Q: What does r²SCAN+rVV10 give for Co3PdTe8 in C2/m, #12?
A: The formation energy from the elements is -0.22 eV/atom.

Q: What does r2SCAN meta-GGA give for Mg2(PO4)(OH) (magnesium hydroxyphosphate) in Pnma, #62?
A: The Pugh's ratio B/G is 1.86, the longitudinal wave velocity is 8.26 km/s, the speed of sound (transverse waves) is 4.62 km/s, the mean sound velocity v_m is 5.15 km/s, the Debye temperature is 702 K and the minimum lattice thermal conductivity is 2.0 W/(m·K).

Q: What does r²SCAN+rVV10 give for Sn5TeSe5 in C2/m?
A: The average Bader charge of Sn is 0.94 e, the average Bader charge of Te is -0.57 e and the average Bader charge of Se is -0.83 e.

Task: estimate the r2SCAN meta-GGA result for Sr6Ir5O15 in R32, #155.
Answer: bandgap pressure coefficient α_P 10.2 meV/GPa, calculated derivative of the band gap with respect to ln V -1.02 eV, calculated direct band gap deformation potential ∂E_g,dir/∂ln V -0.81 eV and incompressibility K 99.9 GPa